DFT results

Task: estimate the r2SCAN result for PuPd2Si2 (I4/mmm) (+2.4% biaxial strain in the (110) plane).
Answer: computed energy gap 0.00 eV

Q: What does r2SCAN give for LaIrSiH (P4/nmm, no. 129)?
A: The average volume per atom is 16.9 Å³ per atom.